Crystal & Symmetry & Theory & Result \\
\hline
SrGa2GeN4 & Cc & r²SCAN & unit cell volume (Z = 20) 2075 Å³ \\
Sr2ScRuO6 & C2/m & MACE-MPA-0 (machine-learned potential) & conventional cell volume 261.7 Å³; number of atoms in the cell 20 \\